First-principles data

crystal & space group & case & theory & result \\
\hline
KNd$_2$NbO$_6$ & C2/m, No. 12 & - & r2SCAN meta-GGA & B/G ratio 2.06; longitudinal speed of sound 5.63 km/s; transverse sound velocity 3.06 km/s; mean sound velocity v$_m$ 3.41 km/s; T$_D$ 410 K; glass limit of κ$_{lat}$ 1.1 W/mK \\
InNbTeO$_5$(TeO$_3$) & Pca2$_1$, No. 29 & at 300 K & r2SCAN meta-GGA & median mean free path of heat carriers 4.3 nm; median group velocity v$_g$ of the heat carriers 1.7 km/s; median lifetime of the phonons responsible for heat conduction 2.8 ps \\
Sc$_3$Au$_2$Zn$_9$ & Immm, No. 71 & - & r2SCAN meta-GGA & color coordinate L* 80; CIE a* 3; CIELAB b* 10; colour coordinate C* (CIELAB) 10 \\
La$_3$Sn$_5$ & Cmcm, No. 63 & - & r2SCAN meta-GGA & number of electrons in occupied 5p states per Sn atom 2.6; mean energy of the filled tin 5p states measured from the Fermi level -2.68 eV \\